Simulation summary

junction between MgZnO (37.5% Mg) and CdZnO (18.75% Cd) grown on ZnO(0001); HSE06 + spin-orbit coupling; band offset CBM(Cd₀.₁₈₇₅Zn₀.₈₁₂₅O) − CBM(Mg₀.₃₇₅Zn₀.₆₂₅O): -0.994 eV; theoretical bandgap of Mg₀.₃₇₅Zn₀.₆₂₅O: 3.341 eV; theoretical bandgap of Cd₀.₁₈₇₅Zn₀.₈₁₂₅O: 1.915 eV